DFT results

When K2YPuTe4 (P2/m) is calculated with r2SCAN+rVV10, the magnetic moment per formula unit is 0.00 μB.